First-principles data

monoclinic PbMnH2Cl8 (No. 12) was studied in r2SCAN+U+rVV10, where its unit-cell volume equals 553.0 Å³, its number of atoms in the cell equals 24 and its volume per atom equals 23.04 Å³.
tetragonal La2YCu2O4Se2 (No. 139) was studied in r²SCAN, where its unit-cell volume (Z = 2) equals 386.3 Å³.